Calculations on PtZrGe (F-43m) with r2SCAN shifted to the HSE06 gap yield a static refractive index n(0) of 3.86, an ε_inf of 14.9, an index of refraction n for 589 nm light of 4.68, a direct absorption onset at α = 1 μm⁻¹ of 2.46 eV, a theoretical absorption onset energy minus bandgap of 0.89 eV and a direct absorption onset at α = 10 μm⁻¹ of 2.55 eV.

With r2SCAN shifted to the HSE06 gap, we obtain for LaZnPO (R-3m) a static refractive index n(0) of 2.78, an ε_inf of 7.70, an index of refraction n for 589 nm light of 3.06, a Δn (long-wavelength limit) of 0.005, a refractive-index anisotropy at 589 nm of 0.014 and a direct absorption onset at α = 1 μm⁻¹ of 2.45 eV.

Calculations on RuP3O9 (C2/c) with r2SCAN shifted to the HSE06 gap yield a static refractive index n(0) of 1.73, an ε_inf of 2.98, an index of refraction n for 589 nm light of 1.77, a Δn (long-wavelength limit) of 0.038, a refractive-index anisotropy at 589 nm of 0.046 and a direct absorption onset at α = 1 μm⁻¹ of 2.58 eV.

With r2SCAN+U shifted to the HSE06 gap, we obtain for TaNiLaSrO6 (Cm) a static refractive index n(0) of 2.10, an ε_inf of 4.42, an index of refraction n for 589 nm light of 2.15, a Δn (long-wavelength limit) of 0.048, a refractive-index anisotropy at 589 nm of 0.051 and an Abbe number V_d of 32.

With r2SCAN+U shifted to the HSE06 gap, we obtain for SnCoLi2O4 (P2/m) a static refractive index n(0) of 1.90, an ε_inf of 3.60, an index of refraction n for 589 nm light of 1.93, a Δn (long-wavelength limit) of 0.075, a refractive-index anisotropy at 589 nm of 0.083 and an Abbe number V_d of 37.

With r2SCAN+U shifted to the HSE06 gap, we obtain for SrZnMnP2O8 (P-1) a static refractive index n(0) of 1.69, an ε_inf of 2.86, an index of refraction n for 589 nm light of 1.71, a Δn (long-wavelength limit) of 0.030, a refractive-index anisotropy at 589 nm of 0.031 and an Abbe number V_d of 66.

Calculations on ScBa2AsO6 (Fm-3m) with r2SCAN shifted to the HSE06 gap yield a static refractive index n(0) of 2.02, an ε_inf of 4.06, an index of refraction n for 589 nm light of 2.05, an Abbe number V_d of 42, a direct absorption onset at α = 1 μm⁻¹ of 5.51 eV and a theoretical absorption onset energy minus bandgap of 0.87 eV.

Calculations on UTl2Cl4F2 (C2/m) with r2SCAN+rVV10 shifted to the HSE06 gap yield a static refractive index n(0) of 1.84, an ε_inf of 3.39, an index of refraction n for 589 nm light of 1.87, a Δn (long-wavelength limit) of 0.083, a refractive-index anisotropy at 589 nm of 0.092 and an Abbe number V_d of 40.